Computed values

r2SCAN+rVV10 predicts that BaMgSe2 [Pnma] has an energy above hull of 24 meV/atom, a cohesive energy of 4.28 eV/atom and a density of 4.73 g/cm³. r2SCAN+rVV10 predicts that Br₇SZr₃ [P3m1, no. 156] has an energy above hull of 26 meV/atom, a cohesive energy of 4.47 eV/atom and a density of 4.68 g/cm³.